Calculated properties

PBEsol run on Ir3Sn (Pm-3m) finished: volume of the unit cell (4 atoms) = 60.99 Å³
r2SCAN run on LiVSiO5 (P21/m) finished: cell volume V (16 atoms) = 180.0 Å³, volume per atom = 11.25 Å³
MACE-MPA-0+D3(BJ) (machine-learned potential) run on W3MoS6Se2 (P3m1) finished: unit cell volume = 222.0 Å³, number of atoms in the cell = 12, volume per atom = 18.50 Å³
PBEsol run on Cu4MgZnGe2O8 (P2/m) finished: cell volume V = 175.2 Å³, number of formula units Z = 1
PBE run on osmium(IV) sulfide (Pnnm) finished: unit cell volume (6 atoms) = 95.52 Å³
SevenNet-l3i5 (machine-learned potential) run on Sr2ZrTiO6 (P4/mmm) finished: unit cell volume = 135.2 Å³, number of formula units Z = 1, volume per atom = 13.52 Å³
r2SCAN run on Cs3RbAu4 (Pm-3m) finished: volume of the unit cell = 373.4 Å³, number of formula units Z = 1, volume per atom = 46.68 Å³
r2SCAN run on SrMnZr2N4 (Cmcm) finished: conventional cell volume (Z = 4) = 425.9 Å³